We ran r2SCAN with HSE06 band edges on a substitutional S impurity at the N site in Zr<sub>3</sub>O<sub>3</sub>N<sub>2</sub> (Cmcm) and found that its ε(1+/1-) − E<sub>v</sub> is 3.50 eV, its E<sub>c</sub> − ε(1+/1-) is 0.57 eV, its ε(1-/3-) − E<sub>v</sub> is 3.65 eV and its E<sub>c</sub> − ε(1-/3-) is 0.42 eV.